First-principles data

r2SCAN predicts that ScMnCo in Imma has a bulk elastic modulus of 106 GPa.
r²SCAN+rVV10 gives RbSrBr2Cl in Cmcm a bulk elastic modulus of 22 GPa.
HSE06+D3 predicts that diamond-cubic Ge in Fd-3m has a bulk elastic modulus of 79 GPa. As measured, it has a bulk modulus of 75 GPa (diamond, 300 K).
r2SCAN predicts that Ca5MnO6 in C2/m has a bulk elastic modulus of 123 GPa.